DFT results

Ca5Au6 (space group Immm, orthorhombic) was studied in r2SCAN meta-GGA, where its spectral width of the hyperbolic regime equals 0.00 eV and its average interband ε₂ between 800 and 2500 nm equals 18.
Within r2SCAN meta-GGA, IrPdZnIn (space group Pmmm, orthorhombic) is found to have a spectral width of the hyperbolic regime of 0.00 eV and an average interband ε₂ between 800 and 2500 nm of 24.
Within r2SCAN meta-GGA, Mg6Pd5Au (space group Cmmm) is found to have a spectral width of the hyperbolic regime of 0.00 eV and an average interband ε₂ between 800 and 2500 nm of 14.
La3Zn8Ga3 (space group C2/m, monoclinic) was studied in r2SCAN meta-GGA, where its spectral width of the hyperbolic regime equals 0.00 eV and its average interband ε₂ between 800 and 2500 nm equals 48.
Sc3HfZr (space group C2/m, monoclinic) was studied in r2SCAN meta-GGA, where its spectral width of the hyperbolic regime equals 0.00 eV and its average interband ε₂ between 800 and 2500 nm equals 35.
Within r2SCAN meta-GGA, La4Pt3Au (space group Pmm2, orthorhombic) is found to have a spectral width of the hyperbolic regime of 0.00 eV and an average interband ε₂ between 800 and 2500 nm of 20.
Within r2SCAN meta-GGA, Sr2Ir4Sn3Sb (space group P-4m2) is found to have a spectral width of the hyperbolic regime of 0.00 eV and an average interband ε₂ between 800 and 2500 nm of 37.
Within r2SCAN meta-GGA, Rh18Zn11B8 (space group P4/mbm) is found to have a spectral width of the hyperbolic regime of 0.00 eV and an average interband ε₂ between 800 and 2500 nm of 34.
Within r²SCAN+rVV10, La4PNSe2 (space group P2/m, monoclinic) is found to have a spectral width of the hyperbolic regime of 0.00 eV and an average interband ε₂ between 800 and 2500 nm of 11.
Within r2SCAN meta-GGA, BaSr2CaZn (space group P4/mmm, tetragonal) is found to have a spectral width of the hyperbolic regime of 0.00 eV and an average interband ε₂ between 800 and 2500 nm of 28.
La3Au3Zn8 (space group C2/m) was studied in r2SCAN meta-GGA, where its spectral width of the hyperbolic regime equals 0.00 eV and its average interband ε₂ between 800 and 2500 nm equals 49.